Computed values

r2SCAN meta-GGA predicts that Au₂Zn₂In (P4/mbm, No. 127) has a formation enthalpy of -0.16 eV per atom.
optB86b-vdW gives La₂Sc₂AlN₅ (R3m, No. 160) (remark: doubtful: it includes the strain energy of another functional's geometry) a formation enthalpy of -1.50 eV per atom.
r2SCAN+rVV10 gives C₅H₁₈B₉N (P1̄, No. 2) a formation enthalpy of -0.07 eV per atom.
MACE-MPA-0 (machine-learned potential) predicts that BaSr2Lu4O9 (R3) has a formation enthalpy of -3.46 eV per atom.